Calculated properties

Crystal; Symmetry; Case; Method; Remark; Result; lab value
C6H8O4; P1; -; r2SCAN + spin-orbit coupling; -; SOC-corrected r2SCAN band gap 3.48 eV; -
Ba4P; R-3m; -; DFT-r2SCAN; -; formation enthalpy -0.62 eV atom⁻¹; -
triclinic Ho2Cu(SO4)2(TeO3)2; P-1; -; DFT-r2SCAN; -; net magnetic moment excluding 4f moments 0.00 μB per formula unit; -
rock-salt HfC; Fm-3m; (100) surface; DFT-r2SCAN; -; electron work function 4.16 eV; work function 3.26 eV (single crystal, (100) face, cold field emission tip, from FN slope and energy distribution, field emission FN plot)
monoclinic NbCu2Au15In2; C2/m; (32-1) surface; DFT-r2SCAN; -; surface formation energy 0.95 J/m^2; -
monoclinic Cs3LaEr2Se6; C2/m; -; r2SCAN+rVV10; -; V/N 32.7 Å³ per atom; -
tetragonal MgMnFeO4; P4_122; -; r2SCAN+U; -; "hole eff. mass (ab plane) 4.2 m_0; mh* (∥ c) 3.1 m_0"; -
α-GeTe; R3m; -; r2SCAN+D4; -; E_exfol 21.7 meV Å⁻²; -
monoclinic YZnIn; C2/m; -; DFT-r2SCAN; -; formation enthalpy -0.54 eV atom⁻¹; -
orthorhombic BaErCuS3; Cmcm; T = 600 K; DFT-r2SCAN; -; "ω at 50% κph accumulation (100 nm grains) 61 cm⁻¹; ω at 90% κph accumulation (100 nm grains) 119 cm⁻¹"; -
tetragonal Ba3Ca2Bi2O2; P-4m2; at the lattice parameters of Sr3Ca2Bi2O2; DFT-r2SCAN; -; softest optical mode frequency at q = 0 (negative if unstable) -143.2 cm⁻¹; -
hexagonal LiTlCrO4; P6_3; -; DFT-r2SCAN; -; "elastic constant C11 44.3 GPa; elastic constant C12 22.5 GPa; elastic constant C13 23.1 GPa; elastic constant C33 66.1 GPa; elastic constant C44 12.9 GPa"; -
Hg2Mg2S3Te; Cm; -; DFT-PBEsol; -; "onset of the high-absorption region (α ≥ 10/μm) 1.913 eV; spectral reflectance at 589 nm 24.46 %; refractive index at a wavelength of 589 nm 2.838; k at 589 nm 0.545; refractive index at a wavelength of 193 nm 2.170; k at 193 nm 1.766"; -
tetragonal ScCo2B2; I4/mmm; -; DFT-r2SCAN; metallic, and in good metals electrons carry most of the heat; "bulk-to-shear modulus ratio 1.33; compressional wave velocity 7.81 km/s; vt 4.79 km/s; average sound velocity 5.29 km/s; Debye temperature θD 729 K; minimum lattice thermal conductivity 2.1 W/m-K"; -
monoclinic Sr2RhCu6Zn; C2/m; -; DFT-r2SCAN; -; density of states at the Fermi level 0.37 per eV per atom; -
Pt2Bi3Te; P-3; Pb substituting for Pt (next to 6 Bi), 1 in 12; PET-MAD-S 1.6 (machine-learned potential); -; substitution energy E_sub 1.71 eV; -